DFT results

* monoclinic NaMn₅Cl₁₂ [C2/m]: r2SCAN+U+rVV10 ΔH_f -1.59 eV/atom
* rhombohedral Ba₂NiRhGa₆ [R3̄m]: DFT (r2SCAN) elastic stiffness constant C11 126 GPa, elastic stiffness constant C12 53.3 GPa, elastic stiffness constant C13 47.7 GPa, elastic stiffness constant C33 120 GPa, elastic stiffness constant C44 49.3 GPa, elastic stiffness constant C14 -19.9 GPa
* cubic PdCuAuAl [F4̄3m]: DFT (r2SCAN) B_0 166 GPa
* Fe₆₉Zr₁₃Ni₁₁B₇ metallic glass (at.%): DFT (r2SCAN) (remark: a learned potential made the glass) harmonic specific heat at 500 K 0.415 J/(g K), harmonic specific heat at 600 K 0.419 J/(g K)